r2SCAN+D3(BJ) predicts that Ba6CdBiSb [P-6] has a density of states within about 0.2 eV of the Fermi energy of 0.517 states/eV per atom. r2SCAN with HSE06 band edges predicts that interstitial O in CaSeO4 [I41/a] has an emission FWHM at 300 K for hole capture in charge state -2 of 0.71 eV.